We ran DFT-r2SCAN on Zn4BeS5 (I-4m2) and found that its static relative permittivity is 8.4.

When La2ScMg5 (I4/mmm) is calculated with DFT-r2SCAN, the average La Bader charge is 0.57 e, the average Sc Bader charge is 0.70 e and the average Mg Bader charge is -0.37 e.

We ran DFT-r2SCAN on Mo substituting for Zr in Sc2ZrN3 (P-3m1) (1 in 4) and found that its substitution energy E_sub is 3.23 eV.

We ran r2SCAN+rVV10 on amorphous Y2O3 (remark: a learned potential made the glass) and found that its glass-limit thermal conductivity at room temperature from Cahill's formula is 0.94 W/m·K, its high-temperature limit of the Cahill-Pohl minimum thermal conductivity is 1.1 W/m·K, its P-wave velocity VP is 5.65 km/s and its transverse sound velocity is 2.96 km/s.

When SiO2(100) [I-42d]/1:2 ordered perovskite Ba3MgNb2O9(11-20) is calculated with r2SCAN+rVV10, the shortest nearest-neighbour distance across the interface is 1.62 Å.

We ran r2SCAN+rVV10 on Fe2NbTe3 (P2_1/m) and found that its magnitude of ms(Nb) with SOC is 0.54 μ_B and its net spin moment with SOC is 4.75 μB per formula unit.

When K4NaLiB2P4 (Cm) (under 2 GPa) is calculated with DFT-PBEsol, the electron effective mass is 0.90 mₑ.

We ran r2SCAN+rVV10 on a (1 1 0) slab of rock salt tin selenide (outermost layer a half-occupied layer of SnSe, subsurface SnSe) and found that its surface energy per unit area is 0.35 J m⁻².